First-principles data

Compound, Symmetry, Method, Remark, avg. NN distance at the Sr site (4 neighbors) [angstrom]
FeCaSrN₂, "C2/m, #12", PBEsol, not the ground state, 2.576